DFT results

vdW-DF predicts that KScS2 in C2 (on the lattice of KAlS2) has a calculated direct band gap of 2.088 eV. DFT (r2SCAN) predicts that Ca2Li2O7Si2 in #178 has an E_above_hull of 8 meV per atom, a cohesive energy of 5.86 eV atom⁻¹ and a calculated density of 2.83 g/cm^3. DFT (r2SCAN) predicts that the (001) facet of RhSn4 in #142 has a workfunction of 4.45 eV. DFT (r2SCAN) predicts that zinc disulfide in #205 (at 300 K) has a 100 × F_cubic/F_harmonic at classical thermal displacements of 18, a percentage contribution of four-phonon processes to the scattering of heat-carrying phonons of 12 and a 100 × κ_C/(κ_P + κ_C) of 9. r²SCAN+rVV10 predicts that Fm-3m ScS(100) on P-3m1 Ni2In3(0001) has an interface separation energy of 1.14 J/m2, a shortest distance across the interface of 2.89 angstrom and a work function difference (ScS minus Ni2In3) of -1.59 eV. r²SCAN+rVV10 predicts that a tetragonal ThOTe(001)/cubic Si(100) stack has a shortest distance across the interface of 2.60 angstrom and a dipole-induced potential shift at the interface of -0.23 eV. DFT (r2SCAN) gives ClEuO3Ti in #12 a magnetic moment on the europium atom of 5.92 μB and a magnetic moment on the chlorine atom of -0.04 μB. r²SCAN+U+rVV10 gives I4InKMn in #11 an E_above_hull of 40 meV per atom, a calculated density of 4.24 g/cm^3 and a heat of formation with spin-orbit effects included of -0.939 eV atom⁻¹. r²SCAN + spin-orbit coupling predicts that CuNi3 in #166 has an orbital moment of Ni for c-axis magnetisation of 0.044 μB and a local orbital moment on Ni for spin quantisation along the a axis of 0.045 μB. DFT (PBEsol) predicts that AgLaPd2Pt2 in #44 has a θ_D from elastic constants of 273.9 K. r²SCAN+rVV10 predicts that P2S8Yb3 in #164 has an E_f of -1.27 eV atom⁻¹. hybrid DFT (HSE06) predicts that the (11-20) facet of CdMgTe2 in #160 (CdMgTe2-terminated, with CdMgTe2 beneath, from the bulk band edges) has a surface ionization potential of 5.96 eV. r²SCAN+rVV10 with HSE06 band edges gives a Sm-for-Ag substitution in kesterite Ag2SnTe4Zn (site 2c at 0 0.5 0.25, in the growth that favours it most) (remark: further charges may be stable) a defect formation energy at mid-gap of 2.66 eV. hybrid DFT (HSE06) predicts that PbFCl-type zirconium oxide sulfide has an E_f of -2.67 eV atom⁻¹. DFT (r2SCAN) predicts that Cu5InY12 in #71 has an imaginary part of the interband dielectric function at 0.5 eV of 69, an imaginary part of the interband dielectric function at 0.75 eV of 50, an imaginary part of the interband dielectric function at 1 eV of 36, an imaginary part of the interband dielectric function at 1.25 eV of 31, an imaginary part of the interband dielectric function at 1.5 eV of 25 and an imaginary part of the interband dielectric function at 2 eV of 15. DFT (r2SCAN) predicts that SrAl2O4 in P21 has a Fröhlich-model mass m* of valence-band holes of 4.5 m_e and a Fröhlich effective mass for electrons of 0.43 m_e. r²SCAN+rVV10 gives Ba6RhIr in C2/m a nearest-neighbour Ba–Ir distance of 3.03 angstrom and a nearest-neighbour Ba–Rh distance of 3.05 angstrom. r²SCAN+U+rVV10 gives Br6SnTlV in #149 an energy offset ΔE to the next same-spin valence band of 0.10 eV. hybrid DFT (HSE06) gives AgAu2CsSe2 in #12 an electron band mass of 0.39 m_e. hybrid DFT (HSE06) predicts that BrCl6Rb2U in #1 has a calculated energy gap of 1.67 eV. DFT (r2SCAN) predicts that the (010) surface of Yb2(C2O4)(HPO3)2·4H2O in P-1 (ending in H over O, O, H, H and P, from the bulk band edges) has a CBM depth below vacuum of 6.39 eV. DFT (r2SCAN) predicts that VB on AlGaN2(10-10) has an interfacial energy γ of 2.36 J/m2. DFT (r2SCAN) gives B10CaEu2O19 in #5 an E_f of -2.80 eV atom⁻¹. DFT (r2SCAN) gives AsCaMg2N in #123 a shear modulus μ of 69.6 GPa, a Young modulus of 163 GPa, a ν of 0.17, a calculated density of 3.46 g/cm^3, a bulk modulus of elasticity of 82.2 GPa and an elastic anisotropy (universal index) of 0.22.